α-dysprosium(III) sulfide was studied in DFT (r2SCAN), where its valence-band separation Ev1 − Ev2 equals 0.00 eV.
Within r2SCAN+rVV10, a-Se0.53As0.21In0.17Te0.09 (remark: a learned potential made the glass; its conductivities tend to be high) is found to have a Cahill-Pohl minimum thermal conductivity at room temperature of 0.31 W/m-K, a glass-limit thermal conductivity from Cahill's formula for T ≫ ΘD of 0.31 W/m-K, a longitudinal elastic wave speed of 2.54 km/s and a shear wave velocity of 1.37 km/s.
La2Zn6In (P-3m1) was studied in DFT (r2SCAN), where its computed band gap equals 0.0 eV.
Sc3B4 (Immm, No. 71) was studied in DFT (r2SCAN), where its orbital-resolved DOS at EF for Sc 3d (eV⁻¹ per Sc atom) equals 0.72 and its orbital-resolved DOS at EF for B 2p (eV⁻¹ per B atom) equals 0.12.
the monoclinic SrSiO3(11-1)/tetragonal KAgO(110) heterointerface was studied in r2SCAN+rVV10 with HSE06 band edges, where its valence-band edge of the film above that of the substrate equals -2.65 eV and its conduction-band edge of the film above that of the substrate equals 0.84 eV.
Within DFT (r2SCAN), a (110)-oriented surface of SrAu4Cd2 (I4/mmm, No. 139) (terminated by a half layer of Au over 2 Cd and, on the other side, terminated by a half layer of Au over SrAu2) is found to have an averaged surface energy E_surf of 0.88 J/m^2 and a half the trace of the mean surface stress tensor (tensile positive) of 0.9 N/m.
Within DFT (r2SCAN), a (112)-oriented surface of Fe7Ni5 (P4/mmm, No. 123) is found to have a specific surface energy of 2.5 J/m^2.
In4N2PAs (I-4) (+3% biaxial strain in the (001) plane) was studied in DFT-PBEsol, where its ΔE vs. the undeformed cell equals 9.908 meV atom⁻¹ and its average in-plane normal stress (+ tensile, − compressive) equals 2.510 GPa.
WMnNiAl (F-43m, No. 216) was studied in PBEsol+DMFT, where its largest local d moment surviving at long times in the paramagnet equals 0.440 μB, its max. instantaneous d moment equals 1.900 μB and its quasiparticle mass renormalization equals 1.421.
Within DFT (r2SCAN), YCu2Au4Al (R-3m, No. 166) is found to have a bulk elastic modulus of 113 GPa.
Pd2AgAu9 (P4/mmm, No. 123) was studied in DFT (r2SCAN), where its enthalpy of formation equals -0.1 eV/atom.
HfTi7N8O4 (Imm2, No. 44) was studied in MACE-MPA-0 (machine-learned potential) (remark: without LO-TO splitting), where its maximum zone-center phonon frequency (no LO-TO splitting) equals 817 1/cm.
CsRbCo2Cl8 (P-1, No. 2) was studied in hybrid DFT (HSE06), where its largest absolute integrated magnetization in any Co atomic sphere equals 2.93 μB and its largest absolute integrated magnetization in any Cl atomic sphere equals 0.17 μB.
Within DFT (r2SCAN), Cu2ZnO4 (I41/a, No. 88) (temp. 600 K) is found to have a lattice thermal conductivity (kL) of 4.5 W/m-K, a κ_lat without phonon-isotope scattering of 4.5 W/m-K, a κph with boundary scattering for 100 nm grains of 3.4 W/m-K, a lattice thermal diffusivity αL of 1.2 mm²/s, a CV of 3.77 MJ/(m³ K) and a Cv-weighted anharmonic phonon linewidth as % of frequency of 3.1.
CuAuSn (I4/mmm, No. 139) (uniaxial strain ε = +2.4% along [100]) was studied in DFT (r2SCAN), where its density of electronic states g(E) within roughly 0.2 eV on either side of the Fermi level equals 0.289 states/eV per atom, its ΔE vs. the undeformed cell equals 2.410 meV atom⁻¹ and its uniaxial stress (tension positive) equals 1.850 GPa.
A (101)-oriented surface of La3CuO2S3 (Pnma, No. 62) (terminated by S over La and S, from the bulk band edges) was studied in hybrid DFT (HSE06), where its E_vac − E_VBM equals 4.9 eV.
A N-for-O substitution in Na2Ga2GeO6 (C2/m, No. 12) (Wyck. 4i, x/a = 0.25, y/b = 0, z/c = 0.31) was studied in r2SCAN with HSE06 band edges, where its (+1/0) thermodynamic transition level above the valence band edge equals 1.05 eV, its (+1/0) thermodynamic transition level below the conduction band edge equals 4.10 eV, its (0/-1) thermodynamic transition level above the valence band edge equals 2.29 eV and its (0/-1) thermodynamic transition level below the conduction band edge equals 2.87 eV.
NiAgSn6 (P3) was studied in hybrid DFT (HSE06) (remark: doubtful: it includes the strain energy of another functional's geometry), where its energy relative to the ordered R-3 structure equals 16.04 meV atom⁻¹.
Within LAK, SnVSe2Te2 (P3m1, No. 156) (remark: doubtful: it includes the strain energy of another functional's geometry) is found to have an enthalpy of formation of -0.1 eV/atom.
K3Ag2MnCl8 (P-3m1, No. 164) was studied in r2SCAN+U+rVV10, where its minimum silver–chlorine bond distance d_min equals 2.37 Å, its minimum manganese–chlorine bond distance d_min equals 2.42 Å and its minimum potassium–chlorine bond distance d_min equals 2.93 Å.
A Li-for-Mg substitution in Mg2SeS (R-3m, No. 166) was studied in r2SCAN with HSE06 band edges (remark: further charges may be stable), where its (0/-1) thermodynamic transition level above the valence band edge equals 0.24 eV and its (0/-1) thermodynamic transition level below the conduction band edge equals 2.66 eV.
Within DFT-PBEsol, a (100)-oriented surface of CaGa2O4 (calcium gallate) (P212121, No. 19) is found to have a specific surface energy of 0.8 J/m^2.
Within DFT (r2SCAN), the AlN(10-10)/VB2 interface is found to have a γ_int of 2.85 J/m^2.
Within HISS, a (110)-oriented surface of In3As2Sb (Cmc21, No. 36) (film 4.3 angstroms in thickness) is found to have a CBM depth below vacuum of 3.3 eV.